First-principles data

Ru2Ni3 in Immm by PET-OMat-S (machine-learned potential) → volume of the unit cell 120.1 Å³, number of atoms in the cell 10
orthorhombic Sr2BaO3 in Immm by GGA-PBEsol → volume of the unit cell (12 atoms) 218.0 Å³
orthorhombic SiSe in Cmc21 by r²SCAN+rVV10 → cell volume V 195.2 Å³, number of atoms in the cell 8
tetragonal InCuGe2As4 in I-4 by r²SCAN → volume of the unit cell 375.7 Å³, number of atoms in the cell 16
trigonal Cs3ClBr2 in P-3m1 by GGA-PBEsol → unit cell volume (6 atoms) 268.2 Å³
monoclinic Bi3SbSe6 in Pm by r²SCAN+D3(BJ) → unit cell volume (Z = 1) 286.1 Å³
monoclinic ZrNi2Ge in P21/c by r²SCAN → unit cell volume (Z = 4) 228.2 Å³
rhombohedral Al2PSb in R3m by PET-MAD-S 1.6 (machine-learned potential) → conventional cell volume (hexagonal axes) 297.5 Å³, number of formula units Z 3, volume per atom 24.80 Å³
Li2Ga2TaVS8 in C2/m by MACE-MPA-0 (machine-learned potential) → unit-cell volume (Z = 2) 539.7 Å³
tetragonal PtLaGe2Si in I4mm by MACE-MPA-0 (machine-learned potential) → unit cell volume 198.8 Å³, number of atoms in the cell 10
hexagonal AlV2N in P63/mmc by HSEsol → volume of the unit cell 88.59 Å³, number of formula units Z 2
cubic Pd4Hf3Ge in Im-3m by r²SCAN → cell volume V (Z = 2) 280.2 Å³, volume per atom 17.51 Å³
rock-salt TiN in Fm-3m by HSE → cell volume (8 atoms) 74.45 Å³
monoclinic ScCuTlF6 in C2 by r²SCAN → cell volume V (Z = 2) 308.7 Å³
LaAg2SnGe in I4mm by r²SCAN → cell volume V 227.9 Å³, number of formula units Z 2
tetragonal Rh3Hf2Y in P4/mmm by PET-OMat-S (machine-learned potential) → conventional cell volume 111.1 Å³, number of formula units Z 1
monoclinic Nb3Ca5O12 in P21/c by r²SCAN → unit-cell volume 503.2 Å³, number of atoms in the cell 40
triclinic YBrCl2 in P1 by PET-OMat-S+D3(BJ) (machine-learned potential) → unit cell volume (Z = 2) 252.9 Å³, volume per atom 31.61 Å³
tetragonal In2GaP3 in I-4m2 by GGA-PBEsol → cell volume V 287.1 Å³, number of atoms in the cell 12
Zr3S5Te in P3m1 by optB88-vdW → unit cell volume (Z = 1) 215.4 Å³
trigonal MoZrTa2C2 in P3m1 by PET-OMAD-S (machine-learned potential) → unit-cell volume (6 atoms) 83.11 Å³, volume per atom 13.85 Å³
trigonal HfFeMnN3 in P3m1 by r²SCAN → conventional cell volume 72.06 Å³, number of formula units Z 1
stannite Cu2ZnGeSe4 in I-42m by GGA-PBE → volume of the conventional unit cell 362.3 Å³, number of formula units Z 2
rock-salt BaO by GGA-PBE → volume of the unit cell 174.6 Å³, number of atoms in the cell 8